crystal	symmetry	functional	result
monoclinic Sr$_{2}$Mg$_{3}$Cu$_{2}$	C2/m	DFT (r2SCAN)	absolute value of the nuclear quadrupole coupling constant of copper 15.1 MHz; highest NQR transition frequency for Cu 7.96 MHz
CsDyBeSe3	P21/m	r2SCAN+rVV10	absolute value of the nuclear quadrupole coupling constant of beryllium 0.353 MHz; highest NQR transition frequency for Be 0.178 MHz
tetragonal Ca$_{2}$LaCBi	P4/mmm	r2SCAN+rVV10	absolute value of the nuclear quadrupole coupling constant of lanthanum 168 MHz; highest NQR transition frequency for La 36.0 MHz; EFG V$_{zz}$ (C) -0.57 ×10²¹ V/m²; quadrupole asymmetry parameter for carbon 0.00; EFG V$_{zz}$ (Bi) 1.77 ×10²¹ V/m²; quadrupole asymmetry parameter for bismuth 0.00
monoclinic Ba$_{2}$Ag$_{3}$Zn$_{2}$	C2/m	DFT (r2SCAN)	absolute value of the nuclear quadrupole coupling constant of zinc 12.8 MHz; highest NQR transition frequency for Zn 3.75 MHz
Mn7GeN2	P4/mmm	DFT (r2SCAN)	absolute value of the nuclear quadrupole coupling constant of nitrogen 0.157 MHz; highest NQR transition frequency for N 0.118 MHz
orthorhombic C$_{12}$H$_{8}$Cl$_{2}$N$_{4}$Ni	Fdd2	r2SCAN+rVV10	absolute value of the nuclear quadrupole coupling constant of chlorine 17.0 MHz; highest NQR transition frequency for Cl 8.74 MHz
hexagonal ScNi$_{2}$Ga	P6$_{3}$/mmc	DFT (r2SCAN)	absolute value of the nuclear quadrupole coupling constant of nickel 9.03 MHz; highest NQR transition frequency for Ni 4.52 MHz; EFG V$_{zz}$ (Ga) 10.9 ×10²¹ V/m²; quadrupole asymmetry parameter for gallium 0.00; absolute value of the nuclear quadrupole coupling constant of gallium 44.9 MHz; highest NQR transition frequency for Ga 22.4 MHz
LaYNi2Ga2	P-3m1	DFT (r2SCAN)	absolute value of the nuclear quadrupole coupling constant of gallium 53.5 MHz; highest NQR transition frequency for Ga 26.7 MHz